{"compound": "AlB2N2P", "space_group": "#156", "method": "LDA", "cell volume (6 atoms) [Å³]": 55.59}
{"compound": "KPbBiF8 (potassium lead bismuth fluoride)", "space_group": "#82", "method": "r²SCAN", "cell volume [Å³]": 352.2, "number of formula units Z": 2}
{"compound": "Ba7YO8 (barium yttrium oxide)", "space_group": "#225", "method": "r²SCAN+rVV10", "cell volume [Å³]": 1263, "number of atoms in the cell": 64}
{"compound": "hexagonal YGaO3", "space_group": "P63cm", "method": "r²SCAN", "cell volume [Å³]": 369.9, "number of formula units Z": 6}
{"compound": "intermetallic AuIn2", "space_group": "#225", "method": "PBE", "cell volume (Z = 4) [Å³]": 300.8, "volume per atom [Å³]": 25.07}
{"compound": "intermetallic Th3Au4", "space_group": "#148", "method": "r²SCAN", "cell volume (hexagonal axes) [Å³]": 1037, "number of formula units Z": 6, "volume per atom [Å³]": 24.69}
{"compound": "MgZnO2", "space_group": "I41/amd", "method": "OFR2", "cell volume [Å³]": 152.0, "number of formula units Z": 4}
{"compound": "KC2N2I", "space_group": "C2/m", "method": "PBEsol", "cell volume (12 atoms) [Å³]": 300.5, "volume per atom [Å³]": 25.04}
{"compound": "Cu3Nb2O8", "space_group": "P-1", "method": "PBEsol", "remark": "not the ground state", "cell volume (13 atoms) [Å³]": 148.5, "volume per atom [Å³]": 11.42}
{"compound": "potassium dihydrogen vanadate", "space_group": "#43", "method": "r²SCAN", "cell volume [Å³]": 858.9, "number of formula units Z": 8}
{"compound": "RbKCu2Se2 (rubidium potassium copper selenide)", "space_group": "#164", "method": "HSE06", "cell volume [Å³]": 153.6, "number of atoms in the cell": 6, "volume per atom [Å³]": 25.60}
{"compound": "boron phosphide", "space_group": "#225", "method": "PBE", "cell volume [Å³]": 80.61, "number of formula units Z": 4}
{"compound": "intermetallic Y2Al5In", "space_group": "#139", "method": "r²SCAN+SOC", "cell volume (16 atoms) [Å³]": 320.1}
{"compound": "Ti3V2N5 (titanium vanadium nitride)", "space_group": "#71", "method": "r²SCAN", "cell volume (Z = 2) [Å³]": 183.6}
{"compound": "Li3AuO2 (lithium gold oxide)", "space_group": "#136", "method": "r²SCAN", "cell volume [Å³]": 286.3, "number of formula units Z": 4}
{"compound": "SrSc2IrO6", "space_group": "P-3m1", "method": "r²SCAN", "cell volume [Å³]": 118.7, "number of formula units Z": 1}